[r²SCAN+U, with HSE06's ε∞] orthorhombic NaFePO4 (space group Pna2_1): static dielectric constant = 6.3
[r2SCAN meta-GGA] orthorhombic Ti3W2O12 (space group Pbcn): static dielectric constant = 26.0
[r²SCAN+U, with HSE06's ε∞] Fe7Ti5O18 (space group P1): static dielectric constant = 22.3
[DFT (PBEsol)] trigonal ordered Al0.5Ga0.5N (space group P3m1), uniaxial [0001] strain of +2.4%: static dielectric constant = 9.6